formula & symmetry & theory & field gradient Vzz (Ba) [×10²¹ V/m²] & field gradient's asymmetry (Ba) & quadrupole coupling size (Ba) [MHz] & highest NQR line (Ba) [MHz] & field gradient Vzz (Fe) [×10²¹ V/m²] & field gradient's asymmetry (Fe) \\
\hline
BaFeF$_6$ & R$\bar{3}$m & r²SCAN+U & 0.87 & 0.00 & 4.96 & 2.48 & -1.11 & 0.00 \\